Simulation summary

Cu8 In3 Zr1 (R3m)
functional: DFT-r2SCAN
permittivity at 633 nm (ε1): -15
permittivity at 633 nm (ε2): 25

Rh2 Sn3 Y2 (C2/m)
functional: DFT-r2SCAN
permittivity at 633 nm (ε1): 1.7
permittivity at 633 nm (ε2): 18

As3 La2 Pt4 Zn1 (P-4m2)
functional: DFT-r2SCAN
permittivity at 633 nm (ε1): 4.1
permittivity at 633 nm (ε2): 16

ordered Ta0.5Nb0.5Al (P4/mmm)
functional: DFT-r2SCAN
permittivity at 633 nm (ε1): -6.7
permittivity at 633 nm (ε2): 19

Ag1 Cu4 Pd1 (F-43m)
functional: DFT-r2SCAN
permittivity at 633 nm (ε1): -7.1
permittivity at 633 nm (ε2): 22

TaZn2 (P63/mmc)
functional: DFT-r2SCAN
permittivity at 633 nm (ε1): -4.2
permittivity at 633 nm (ε2): 20

Ca1 Pd2 Si4 Y1 (Amm2)
functional: DFT-r2SCAN
permittivity at 633 nm (ε1): 0.77
permittivity at 633 nm (ε2): 12

B6 Cr1 Hf2 (P6/mmm)
functional: DFT-r2SCAN
permittivity at 633 nm (ε1): 4.5
permittivity at 633 nm (ε2): 15

Ba1 Bi2 (P2_1/m)
functional: r²SCAN+rVV10
permittivity at 633 nm (ε1): 8.9
permittivity at 633 nm (ε2): 19

LiPdH (P4/mmm)
functional: DFT-r2SCAN
permittivity at 633 nm (ε1): 4.1
permittivity at 633 nm (ε2): 5.4

Cu1 Pd2 Zn5 (I4/mmm)
functional: DFT-r2SCAN
permittivity at 633 nm (ε1): -19
permittivity at 633 nm (ε2): 9.9

C1 In4 N3 Ti8 (P-3m1)
functional: DFT-r2SCAN
permittivity at 633 nm (ε1): 3.9
permittivity at 633 nm (ε2): 22

Au1 Ba2 Zn2 (C2/m)
functional: DFT-r2SCAN
permittivity at 633 nm (ε1): -9.6
permittivity at 633 nm (ε2): 9.5

Gd2 Ge2 O1 Sr2 (I4/mmm)
functional: DFT-r2SCAN
permittivity at 633 nm (ε1): 5.4
permittivity at 633 nm (ε2): 12

La3 Mg7 Pt4 (C2/m)
functional: DFT-r2SCAN
permittivity at 633 nm (ε1): -9.4
permittivity at 633 nm (ε2): 15

Sc1 W1 (P4/nmm)
functional: DFT-r2SCAN
permittivity at 633 nm (ε1): -0.28
permittivity at 633 nm (ε2): 20